DFT results

r²SCAN run on PbNa2SiO5 in P4/nmm, #129, metal: Na, role: anode finished: average discharge voltage to a 0.05 V cutoff vs. Na metal = 0.95 V, specific capacity for sodium down to 0.05 V = 575 mAh/g, volume expansion on discharge to 0.05 V vs. Na metal = 155 %